DFT results

compound	theory	E_rel (start = 0) [eV]
Si: silicon with 1 C, 1 N and 2 H added, and 1 Si removed, in charge state −1, structure 18ffca	r2SCAN meta-GGA	-0.66